{"formula": "Mg3TiTa3N8", "sg": "R-3m", "xc": "r²SCAN", "formation energy [eV per atom]": -1.30}
{"formula": "Te6O11Cl2", "sg": "Cmcm", "xc": "r²SCAN+rVV10", "b-axis electron effective mass [m0]": 1.1, "electron effective mass along c [m0]": 1.8, "electron effective mass along [100] [m0]": 2.6}
{"formula": "Cu2MoO6", "sg": "C2/m", "xc": "r²SCAN", "average volume per atom [A^3/atom]": 12.7}
{"formula": "AgAuTe2", "sg": "P3m1", "xc": "HSE06", "average volume per atom [A^3/atom]": 30.0}
{"formula": "magnesium orthogermanate", "sg": "Pnma", "case": "Vac(Mg), Wyck. 4a, frac. coords. 0 0 0, most defect-favoring growth limit", "xc": "r²SCAN with HSE06 band edges", "charge-state +3 formation energy (E_F at the VB maximum) [eV]": 3.42, "charge-state +2 formation energy (E_F at the VB maximum) [eV]": 3.52, "charge-state -1 formation energy (E_F at the VB maximum) [eV]": 5.68, "charge-state -2 formation energy (E_F at the VB maximum) [eV]": 8.31}
{"formula": "Ba7Sc6Al2O19", "sg": "P6_3/mmc", "xc": "HSE06", "ion-clamped dielectric constant": 3.70, "refractive index": 1.92, "n_max − n_min": 0.007, "reflectance in the transparent region below the gap": 0.100, "electronic polarizability [Å³ per formula unit]": 58.1}
{"formula": "La4SiBiTe2", "sg": "P2/m", "xc": "r²SCAN+rVV10", "N_5d(E_F) of La in states/(eV·La atom)": 0.45, "N_4f(E_F) of La in states/(eV·La atom)": 0.063, "N_3p(E_F) of Si in states/(eV·Si atom)": 0.10, "N_6s(E_F) of Bi in states/(eV·Bi atom)": 0.001, "N_6p(E_F) of Bi in states/(eV·Bi atom)": 0.072, "N_5s(E_F) of Te in states/(eV·Te atom)": 0.002}
{"formula": "TaNb14Sb", "sg": "P4/mmm", "xc": "r²SCAN", "zz component of the Ta electric-field-gradient tensor in its principal axis system [×10²¹ V/m²]": -4.96, "(V_xx − V_yy)/V_zz at the Ta site": 0.00, "size of the Ta NMR quadrupolar coupling C_Q [MHz]": 380, "highest ν_NQR(Ta) [MHz]": 81.5, "zz component of the Sb electric-field-gradient tensor in its principal axis system [×10²¹ V/m²]": -0.49, "(V_xx − V_yy)/V_zz at the Sb site": 0.00}